Calculated properties

| Compound | Space group | Functional | min. optical phonon freq. at Γ (imag. as negative) [cm-1] |
|---|---|---|---|
| LaLi<sub>4</sub>In | Cmmm, #65 | HSE03 | 54.09 |